Computed values

Within PBEsol+DMFT, ZrCo2Zn (I4/mmm) (on the lattice of VCo2Zn) is found to have an electronic heat capacity coefficient γ of 3.016 mJ/(mol K²).